First-principles data

With r²SCAN, we obtain for Zr4CuAl [P-6m2] a CIELAB a* − b* of -2.1.